Calculated properties

formula & space group & method & result \\
\hline
Al2Ga2P3As & P3m1 & DFT-r2SCAN & unit-cell volume 167.9 Å³; number of formula units Z 1 \\
TaVIrCo2 & Cmmm & DFT-PBEsol & unit-cell volume (20 atoms) 256.4 Å³ \\
TlBiMo2O6 & Pmm2 & PET-OMat-S (machine-learned potential) & unit-cell volume 139.6 Å³; number of atoms in the cell 10; volume per atom 13.96 Å³ \\
Ta5Ge2C3 & R-3m & DFT-PBEsol & unit-cell volume (hexagonal axes) 399.5 Å³; number of formula units Z 3; volume per atom 13.32 Å³ \\
TiV2N & C222_1 & DFT-r2SCAN & unit-cell volume 193.6 Å³; number of formula units Z 4; volume per atom 12.10 Å³ \\
SrRe2O8 & I4/m & r²SCAN+rVV10 & unit-cell volume (22 atoms) 436.7 Å³ \\
CaCoNiGe2 & I-4m2 & DFT-PBEsol & unit-cell volume 158.9 Å³; number of formula units Z 2; volume per atom 15.89 Å³ \\
Cu6Ge & R-3m & DFT-r2SCAN & unit-cell volume (hexagonal axes, Z = 3) 252.0 Å³ \\
HfTa & Pm-3m & DFT-r2SCAN & unit-cell volume 39.94 Å³; number of atoms in the cell 2; volume per atom 19.97 Å³ \\
Sr2Ni3O5 & Cmmm & PET-OMat-S (machine-learned potential) & unit-cell volume (20 atoms) 268.9 Å³; volume per atom 13.44 Å³ \\
Pr2Ni5B4 & C2/m & DFT-PBE & unit-cell volume 277.0 Å³; number of atoms in the cell 22 \\
Ti4WCo3 & P4/mmm & MACE-MPA-0 (machine-learned potential) & unit-cell volume (8 atoms) 111.2 Å³ \\
Sr2MgAu & R3m & DFT-PBEsol & unit-cell volume (hexagonal axes) 431.4 Å³; number of atoms in the cell 12 \\
HfTiSb & P4/nmm & DFT-PBEsol & unit-cell volume 117.3 Å³; number of atoms in the cell 6; volume per atom 19.56 Å³ \\
NiAuIn & F-43m & DFT-r2SCAN & unit-cell volume (12 atoms) 216.8 Å³ \\
In2GaAlAs4 & P-4m2 & DFT-PBEsol & unit-cell volume 203.1 Å³; number of formula units Z 1; volume per atom 25.39 Å³ \\
Cs2Pd3Se4 & Fmmm & DFT-PBEsol & unit-cell volume (36 atoms) 1012 Å³; volume per atom 28.10 Å³ \\
tiemannite (HgSe) & - & PET-OMAD-S (machine-learned potential) & unit-cell volume 230.7 Å³; number of atoms in the cell 8 \\
Ti4GeSi3 & R3 & DFT (LDA) & unit-cell volume (hexagonal axes) 354.1 Å³; number of formula units Z 3 \\
Sc2ZrCoPd8 & P4/mmm & DFT-r2SCAN & unit-cell volume 187.1 Å³; number of atoms in the cell 12; volume per atom 15.59 Å³ \\
Mo2MnFe3 & P6_3/mmc & DFT-r2SCAN & unit-cell volume (12 atoms) 156.1 Å³ \\
L12 Fe3Pt & Pm-3m & DFT-r2SCAN & unit-cell volume (4 atoms) 52.56 Å³; volume per atom 13.14 Å³ \\
La2Ru12As7 & P-6 & DFT-r2SCAN & unit-cell volume 333.7 Å³; number of atoms in the cell 21 \\
ZrCu2P2 & P-3m1 & DFT-r2SCAN & unit-cell volume 76.95 Å³; number of formula units Z 1; volume per atom 15.39 Å³ \\